Compound; Space group; Theory; Result
NaU(SO4)2·H2O; P3221; r2SCAN+U; "field gradient Vzz (Na) -0.69 ×10²¹ V/m²; field gradient's asymmetry (Na) 0.02; quadrupole coupling size (Na) 1.74 MHz; highest NQR line (Na) 0.872 MHz; field gradient Vzz (H) 4.14 ×10²¹ V/m²; field gradient's asymmetry (H) 0.12"
ScZr2NiIr2Al3; Amm2; r2SCAN; "field gradient Vzz (Sc) 2.62 ×10²¹ V/m²; field gradient's asymmetry (Sc) 0.17; quadrupole coupling size (Sc) 14.0 MHz; highest NQR line (Sc) 2.98 MHz; field gradient Vzz (Zr) 6.10 ×10²¹ V/m²; field gradient's asymmetry (Zr) 0.60"
K2CuCl2F2; Cmce; r2SCAN+U; "field gradient Vzz (K) 1.23 ×10²¹ V/m²; field gradient's asymmetry (K) 0.00; quadrupole coupling size (K) 1.79 MHz; highest NQR line (K) 0.897 MHz; field gradient Vzz (Cu) -15.5 ×10²¹ V/m²; field gradient's asymmetry (Cu) 0.67"
LaZrAsO; P4/nmm; r2SCAN; field gradient Vzz (O) 0.01 ×10²¹ V/m²
TiFeSn; Pnma; r2SCAN; "field gradient Vzz (Sn) 11.9 ×10²¹ V/m²; field gradient's asymmetry (Sn) 0.15"
V-Mn-Al compound VMn5Al4; P4/mmm; r2SCAN; "field gradient Vzz (V) 1.61 ×10²¹ V/m²; field gradient's asymmetry (V) 0.00; quadrupole coupling size (V) 2.02 MHz; highest NQR line (V) 0.433 MHz"
potassium ytterbium magnesium arsenide (K2YbMgAs2); P-4m2; r2SCAN+rVV10; "field gradient Vzz (K) 0.42 ×10²¹ V/m²; field gradient's asymmetry (K) 0.33; quadrupole coupling size (K) 0.614 MHz; highest NQR line (K) 0.313 MHz; field gradient Vzz (Mg) 0.97 ×10²¹ V/m²; field gradient's asymmetry (Mg) 0.00"
CaEuP2O7; P-1; r2SCAN; "field gradient Vzz (Ca) -1.77 ×10²¹ V/m²; field gradient's asymmetry (Ca) 0.66; quadrupole coupling size (Ca) 1.75 MHz; highest NQR line (Ca) 0.358 MHz; field gradient Vzz (Eu) -10.3 ×10²¹ V/m²; field gradient's asymmetry (Eu) 0.83"
barium nickel sulfide (BaNi2S3); P41212; r2SCAN; "field gradient Vzz (Ba) 3.04 ×10²¹ V/m²; field gradient's asymmetry (Ba) 0.41; quadrupole coupling size (Ba) 17.4 MHz; highest NQR line (Ba) 8.92 MHz; field gradient Vzz (Ni) -9.89 ×10²¹ V/m²; field gradient's asymmetry (Ni) 0.69"
KTlIn2Te4; I422; r2SCAN+rVV10; "field gradient Vzz (K) 0.64 ×10²¹ V/m²; field gradient's asymmetry (K) 0.00; quadrupole coupling size (K) 0.931 MHz; highest NQR line (K) 0.466 MHz; field gradient Vzz (Tl) 2.60 ×10²¹ V/m²; field gradient's asymmetry (Tl) 0.00"
V4GeC2S; P-6m2; r2SCAN; "field gradient Vzz (S) 2.04 ×10²¹ V/m²; field gradient's asymmetry (S) 0.00; quadrupole coupling size (S) 3.43 MHz; highest NQR line (S) 1.71 MHz"
Ti2CoIr2CuIn2; P-4m2; r2SCAN; "field gradient Vzz (Ti) -0.37 ×10²¹ V/m²; field gradient's asymmetry (Ti) 0.77; quadrupole coupling size (Ti) 2.19 MHz; highest NQR line (Ti) 0.439 MHz; field gradient Vzz (Co) 0.14 ×10²¹ V/m²; field gradient's asymmetry (Co) 0.00"
Nb-Mn-Co compound Nb2Mn3Co; P63/mmc; r2SCAN; "field gradient Vzz (Nb) 0.99 ×10²¹ V/m²; field gradient's asymmetry (Nb) 0.49; quadrupole coupling size (Nb) 7.68 MHz; highest NQR line (Nb) 1.25 MHz; field gradient Vzz (Mn) -1.47 ×10²¹ V/m²; field gradient's asymmetry (Mn) 0.65"
sodium titanium fluoride (Na3TiF8); Cmcm; r2SCAN; "field gradient Vzz (Ti) -1.45 ×10²¹ V/m²; field gradient's asymmetry (Ti) 0.82; quadrupole coupling size (Ti) 8.66 MHz; highest NQR line (Ti) 1.72 MHz"
scandium tin telluride (ScSnTe); P4/nmm; r2SCAN+rVV10; "field gradient Vzz (Sc) -0.51 ×10²¹ V/m²; field gradient's asymmetry (Sc) 0.00; quadrupole coupling size (Sc) 2.73 MHz; highest NQR line (Sc) 0.584 MHz; field gradient Vzz (Sn) -16.0 ×10²¹ V/m²; field gradient's asymmetry (Sn) 0.00"
Ca-Ni-In compound Ca3Ni7In2; R-3m; r2SCAN; "field gradient Vzz (In) -13.0 ×10²¹ V/m²; field gradient's asymmetry (In) 0.00; quadrupole coupling size (In) 242 MHz; highest NQR line (In) 40.3 MHz"
Y-Ni-Sn compound YNiSn2; Immm; r2SCAN; "field gradient Vzz (Ni) 1.70 ×10²¹ V/m²; field gradient's asymmetry (Ni) 0.80; quadrupole coupling size (Ni) 6.66 MHz; highest NQR line (Ni) 3.67 MHz"
Y-Cu-Al compound Y2Cu2Al; Immm; r2SCAN; "field gradient Vzz (Y) 1.86 ×10²¹ V/m²; field gradient's asymmetry (Y) 0.61; field gradient Vzz (Cu) 4.30 ×10²¹ V/m²; field gradient's asymmetry (Cu) 0.27; quadrupole coupling size (Cu) 22.9 MHz; highest NQR line (Cu) 11.6 MHz"
Y-Ni-Sn compound Y3Ni2Sn2; Immm; r2SCAN; "field gradient Vzz (Ni) 3.93 ×10²¹ V/m²; field gradient's asymmetry (Ni) 0.32; quadrupole coupling size (Ni) 15.4 MHz; highest NQR line (Ni) 7.82 MHz; field gradient Vzz (Sn) 4.96 ×10²¹ V/m²; field gradient's asymmetry (Sn) 0.12"
Ca-Zn-Ga compound Ca2ZnGa3; Cm; r2SCAN; "field gradient Vzz (Zn) 3.43 ×10²¹ V/m²; field gradient's asymmetry (Zn) 0.16; quadrupole coupling size (Zn) 10.1 MHz; highest NQR line (Zn) 3.02 MHz"
YSc2Te; Cmcm; r2SCAN+rVV10; "field gradient Vzz (Te) -7.81 ×10²¹ V/m²; field gradient's asymmetry (Te) 0.22"
Li6Mn2O7; P-1; r2SCAN+U; "field gradient Vzz (Mn) 3.30 ×10²¹ V/m²; field gradient's asymmetry (Mn) 0.58; quadrupole coupling size (Mn) 26.3 MHz; highest NQR line (Mn) 7.46 MHz"
silver zinc fluoride (AgZnF6); P-31c; r2SCAN; "field gradient Vzz (F) 25.7 ×10²¹ V/m²; field gradient's asymmetry (F) 0.17"
hafnium tantalum aluminum carbide (Hf2Ta4Al3C3); C2/c; r2SCAN; "field gradient Vzz (Hf) 9.18 ×10²¹ V/m²; field gradient's asymmetry (Hf) 0.27; quadrupole coupling size (Hf) 748 MHz; highest NQR line (Hf) 159 MHz"